| Compound | Symmetry | Method | Result |
|---|---|---|---|
| NiAu14Sn | Amm2 | DFT (r2SCAN) | conventional cell volume (Z = 2) 556.8 Å³; volume per atom 17.40 Å³ |
| Y3AgZn3Si2 | P-62m, hexagonal | DFT (r2SCAN) | conventional cell volume 174.5 Å³; number of atoms in the cell 9 |
| YbAuAl | Pnma, orthorhombic | DFT (r2SCAN) | conventional cell volume (12 atoms) 247.4 Å³ |
| IrPt2AgO6 | R3, rhombohedral | MS1 | conventional cell volume (hexagonal axes) 356.8 Å³; number of formula units Z 3 |
| Cd3Zn2S5 | Cm | PET-OMat-S (machine-learned potential) | conventional cell volume 471.8 Å³; number of formula units Z 2 |
| Ti3VSb2(PO4)6 | R3 | r²SCAN+U | conventional cell volume (hexagonal axes, Z = 3) 1447 Å³; volume per atom 13.40 Å³ |
| zinc-blende BP | F-43m | PBE+D3(BJ) | conventional cell volume 91.61 Å³; number of atoms in the cell 8; volume per atom 11.45 Å³ |
| VTiC | R3m, rhombohedral | PET-MAD-S 1.6 (machine-learned potential) | conventional cell volume (hexagonal axes) 107.9 Å³; number of formula units Z 3 |
| V2Ru2PtAu3 | Fmmm, orthorhombic | DFT (PBEsol) | conventional cell volume 471.3 Å³; number of atoms in the cell 32; volume per atom 14.73 Å³ |
| Al(OH)3 | P1, triclinic | r²SCAN+rVV10 | conventional cell volume 99.82 Å³; number of atoms in the cell 14; volume per atom 7.130 Å³ |
| Ag2Ni | P-3m1, trigonal | EAM (force field) | conventional cell volume (3 atoms) 46.38 Å³; volume per atom 15.46 Å³ |
| C14H16N2O6 | P-1, triclinic | HSE06+D3(BJ) | conventional cell volume 336.6 Å³; number of atoms in the cell 38; volume per atom 8.858 Å³ |
| Ta5Mn4Co | P4/mmm, tetragonal | hybrid DFT (HSE06) | conventional cell volume 142.4 Å³; number of atoms in the cell 10; volume per atom 14.24 Å³ |
| Ba5Co2SbO10 | P1, triclinic | PBE+U | conventional cell volume (18 atoms) 309.6 Å³; volume per atom 17.20 Å³ |
| SrPt2GaAl | I-4m2 | DFT (r2SCAN) | conventional cell volume (Z = 2) 199.3 Å³; volume per atom 19.93 Å³ |
| Ag2ZnIn2S5 | C222_1, orthorhombic | DFT (r2SCAN) | conventional cell volume (40 atoms) 939.2 Å³; volume per atom 23.48 Å³ |
| TaWIr10 | C2/m, monoclinic | DFT (PBEsol) | conventional cell volume 344.9 Å³; number of formula units Z 2 |
| Lu3ZrC3 | I4_132, cubic | DFT (r2SCAN) | conventional cell volume (56 atoms) 926.8 Å³; volume per atom 16.55 Å³ |
| TaB3 | C2/m, monoclinic | DFT (r2SCAN) | conventional cell volume (16 atoms) 137.0 Å³; volume per atom 8.560 Å³ |
| Co5Ge | C2/m | DFT (r2SCAN) | conventional cell volume (Z = 4) 267.8 Å³ |
| TaPO5 | C2/c, monoclinic | CHGNet 0.3.0 (machine-learned potential) | conventional cell volume 380.1 Å³; number of formula units Z 4 |
| ZrTaAlC | P-6m2 | revTPSS | conventional cell volume 123.8 Å³; number of formula units Z 2; volume per atom 15.48 Å³ |
| ordered Cs0.125K1.875BiCl5 | P1, triclinic | HSEsol | conventional cell volume 1750 Å³; number of atoms in the cell 64 |
| Rb4U3NpO12 | I4/mmm | r²SCAN+U | conventional cell volume 651.6 Å³; number of formula units Z 2 |
| YCrSbO6 | P-31c, trigonal | r²SCAN+U | conventional cell volume 219.6 Å³; number of atoms in the cell 18; volume per atom 12.20 Å³ |
| Na2GaH5 | C2/m, monoclinic | DFT (PBE) | conventional cell volume 481.3 Å³; number of formula units Z 4 |
| Sr9Sn3N2 | P-3m1, trigonal | DFT (r2SCAN) | conventional cell volume 437.9 Å³; number of atoms in the cell 14; volume per atom 31.28 Å³ |
| Mn2V3O8 | C2/m, monoclinic | r²SCAN+U | conventional cell volume (26 atoms) 285.5 Å³ |
| SrO3 | P-421m | hybrid DFT (HSE06) | conventional cell volume 100.4 Å³; number of atoms in the cell 8 |
| greenockite (CdS) | - | PBE+D3 | conventional cell volume 99.49 Å³; number of atoms in the cell 4 |
| Co2Pt2Ni3Al7 | P4/mmm, tetragonal | r²SCAN+rVV10 | conventional cell volume 172.0 Å³; number of atoms in the cell 14 |
| Ba3VS5 | Pnma, orthorhombic | r²SCAN+rVV10 | conventional cell volume 986.4 Å³; number of formula units Z 4 |